Computed values

Cu$_2$Al$_2$Te$_3$S (C2) | hybrid DFT (HSE06) | mean electron mass 0.22 electron masses
ZrNb2Mn (P4/mmm), +3% uniaxial strain along [110] | vdW-DF2 | calculated band gap 0.00 eV